Simulation summary

Task: estimate the r2SCAN meta-GGA result for Be35WSe36 (beryllium tungsten selenide) [P3m1].
Answer: volume of the unit cell 1258 Å³, number of atoms in the cell 72 and volume per atom 17.47 Å³

Task: estimate the HSE06 hybrid DFT result for ScMnCo4 intermetallic [F-43m].
Answer: conventional cell volume 326.8 Å³ and number of atoms in the cell 24

Task: estimate the DFT (PBEsol) result for AgCu2 intermetallic [I4/mmm].
Answer: unit cell volume 78.98 Å³ and number of formula units Z 2

Q: What does r2SCAN meta-GGA give for Pd21Pb2P6 [Fm-3m]?
A: The unit cell volume (116 atoms) is 1776 Å³.

Task: estimate the r2SCAN meta-GGA result for HoCoNi2Be2 intermetallic [Cmmm].
Answer: cell volume V (Z = 2) 143.9 Å³

Task: estimate the r2SCAN meta-GGA result for Tb4Pt3Cu [Pm].
Answer: volume of the unit cell 175.8 Å³, number of atoms in the cell 8 and volume per atom 21.97 Å³

Q: What does optB88-vdW give for GaAlP2 [I-42d]?
A: The unit cell volume is 334.6 Å³ and the number of atoms in the cell is 16.

Q: What does DFT (PBEsol) give for MgTiO3 (magnesium titanium oxide) [P4mm]?
A: The unit cell volume (5 atoms) is 61.13 Å³ and the volume per atom is 12.23 Å³.

Task: estimate the DFT (PBEsol) result for BaSrAuGa intermetallic [R3m].
Answer: cell volume V (hexagonal axes, Z = 3) 435.0 Å³

Task: estimate the DFT (PBE) result for CoFe [Cmmm].
Answer: cell volume V 45.82 Å³, number of atoms in the cell 4 and volume per atom 11.46 Å³

Task: estimate the r2SCAN meta-GGA result for alpha-W2LuKO8.
Answer: unit cell volume (48 atoms) 616.8 Å³

Task: estimate the PET-OMAD-S (machine-learned potential) result for Rb2WCl6 (rubidium tungsten chloride) [Fm-3m].
Answer: cell volume (Z = 4) 954.5 Å³ and volume per atom 26.51 Å³

Q: What does BEEF-vdW give for 312 MAX phase Ti3GeC2?
A: The unit cell volume is 148.7 Å³ and the number of formula units Z is 2.

Q: What does AM05 give for NbW3 [P4/mmm]?
A: The cell volume (4 atoms) is 64.46 Å³.

Task: estimate the PBEsol+D3(BJ) result for CsMg2Hg2As3 (cesium magnesium mercury arsenide) [Pmmm].
Answer: cell volume (Z = 1) 194.1 Å³

Q: What does MACE-MPA-0 (machine-learned potential) give for NaNF6 [Fm-3m]?
A: The unit-cell volume (Z = 4) is 421.5 Å³.

Task: estimate the r2SCAN meta-GGA result for Y6As3TeS2 [C2/m].
Answer: unit-cell volume 583.9 Å³, number of atoms in the cell 24 and volume per atom 24.33 Å³

Q: What does DFT-LDA give for SiAs [R-3m]?
A: The unit-cell volume (hexagonal axes, 12 atoms) is 259.4 Å³ and the volume per atom is 21.62 Å³.

Task: estimate the DFT (PBE) result for NiYBC [P4/nmm].
Answer: cell volume (Z = 2) 97.23 Å³

Q: What does DFT (PBEsol) give for CaGa4 intermetallic [Fmmm]?
A: The unit-cell volume (20 atoms) is 392.2 Å³.

Task: estimate the DFT (PBEsol) result for Bi2HgSe2Cl4 [C2/m].
Answer: volume of the conventional unit cell 475.6 Å³, number of formula units Z 2 and volume per atom 26.42 Å³

Task: estimate the HSE06 hybrid DFT result for HgSn2SeTe2 [Imm2].
Answer: cell volume (Z = 2) 353.4 Å³

Task: estimate the DFT (PBE) result for TiOsB (titanium osmium boride) [Cmcm].
Answer: unit-cell volume 139.8 Å³ and number of atoms in the cell 12

Task: estimate the DFT (PBE) result for MgCdSe2 (magnesium cadmium selenide) [P3m1].
Answer: unit cell volume 113.1 Å³, number of atoms in the cell 4 and volume per atom 28.27 Å³